Computed values

1. MnCuAl2 in P4/mmm: r²SCAN DOS(E_F) 0.30 per eV per atom
2. Mg2Ag5Ga4 in P-1: r²SCAN DOS(E_F) 0.25 per eV per atom
3. CaSc4Ni5 in P4/mmm: r²SCAN DOS(E_F) 0.58 per eV per atom
4. Y3SnN2 in P63/mmc: r²SCAN DOS(E_F) 0.20 per eV per atom
5. nickel iron selenide (Ni3FeSe4) in P-43m: r²SCAN DOS(E_F) 0.53 per eV per atom
6. rubidium scandium selenide (Rb2ScSe3) in Cmcm: r²SCAN+rVV10 DOS(E_F) 0.084 per eV per atom
7. Zr-Ru-Ga compound Zr3Ru4Ga in P4/mmm: r²SCAN DOS(E_F) 0.23 per eV per atom
8. barium copper silver nitride (Ba2CuAgN) in P2_1/m: r²SCAN+rVV10 DOS(E_F) 0.27 per eV per atom
9. Hf3Mn2In in P4/mmm: r²SCAN DOS(E_F) 0.32 per eV per atom
10. V4CrRu3 in Pmmm: r²SCAN DOS(E_F) 0.80 per eV per atom
11. Hf3ZrPt4 in Pm: r²SCAN DOS(E_F) 0.60 per eV per atom
12. chromium manganese nickel silicide (Cr3Mn3Ni16Si7) in R3m: r²SCAN DOS(E_F) 0.57 per eV per atom
13. Ba-Pt-Au compound Ba8Pt3Au2 in C2/m: r²SCAN DOS(E_F) 0.51 per eV per atom
14. strontium palladium antimonide (SrPd3Sb2) in C2/m: r²SCAN DOS(E_F) 0.45 per eV per atom
15. TbPuPBr2 in P3m1: r²SCAN+rVV10 DOS(E_F) 0.33 per eV per atom
16. Zr-Ag compound Zr4Ag5 in I4/mmm: r²SCAN DOS(E_F) 0.65 per eV per atom
17. lanthanum palladium nitride (La2PdN) in Cmcm: r²SCAN DOS(E_F) 0.50 per eV per atom
18. iron cobalt aluminum silicide (Fe4Co8AlSi3) in R-3m: r²SCAN DOS(E_F) 0.15 per eV per atom
19. calcium iridium silver germanide (Ca2Ir3AgGe4) in P-4m2: r²SCAN DOS(E_F) 0.54 per eV per atom
20. Pr21Fe8C12Bi7 in Fm-3m: r²SCAN DOS(E_F) 0.42 per eV per atom
21. Sc-Pd-Ga compound Sc3PdGa5 in P-62m: r²SCAN DOS(E_F) 0.26 per eV per atom
22. Sr-Au-Zn-In compound SrAuZn2In in Imm2: r²SCAN DOS(E_F) 0.49 per eV per atom
23. La-Ni-Au compound La2NiAu in Pmn2_1: r²SCAN DOS(E_F) 0.89 per eV per atom
24. CrAuAl2 in P4/mmm: r²SCAN DOS(E_F) 0.33 per eV per atom
25. V-Mn-Pt-Ga compound VMnPtGa in F-43m: r²SCAN DOS(E_F) 0.33 per eV per atom
26. La-Pt compound La7Pt16 in I-42m: r²SCAN DOS(E_F) 0.62 per eV per atom
27. nickel telluride (Ni3Te2) in Ibam: r²SCAN DOS(E_F) 0.67 per eV per atom
28. Fe-Co compound Fe3Co4 in R-3m: r²SCAN DOS(E_F) 0.65 per eV per atom
29. TiRu3Be8 in P3m1: r²SCAN DOS(E_F) 0.39 per eV per atom
30. Sr2Pt3AuZn4 in P-4m2: r²SCAN DOS(E_F) 0.33 per eV per atom
31. Ni-Cu-Zn compound Ni6CuZn2 in C2/m: r²SCAN DOS(E_F) 0.71 per eV per atom
32. Cr-Pd-Pt compound CrPd2Pt5 in I4/mmm: r²SCAN DOS(E_F) 1.34 per eV per atom